| Compound | Symmetry | System | Functional | Remark | Result |
|---|---|---|---|---|---|
| Co2Pt3Zn | P4/mmm, No. 123 | - | HSE06 hybrid DFT | - | theoretical bandgap energy 0.00 eV |
| HfTaZn4 | F-43m, No. 216 | - | r2SCAN meta-GGA | The state that began with all its spins parallel has moments of quite other sizes, and lies 20 meV per spin above this order in r2SCAN, which is far more than in the model. So its spins don't follow the model, and none of these values can be relied on | mean atomic spin moment of hafnium including its induced spin density 0.44 μ_B; mean atomic spin moment of tantalum including its induced spin density 0.93 μ_B |
| Fr2Li2SiO4 | P-1, No. 2 | - | r²SCAN shifted to the HSE06 gap | - | RI (long-wavelength limit) 1.74; electronic contribution to the dielectric constant 3.02; refractive index n (λ = 589 nm) 1.76; double refraction at long wavelengths 0.020; Δn at 589 nm 0.022; Abbe's number 49 |
| NbPdSi (10-10) surface | P-62m, No. 189 | film 14.8 angstroms in thickness | r²SCAN+rVV10 | - | surface energy σ 2.39 J m-2 |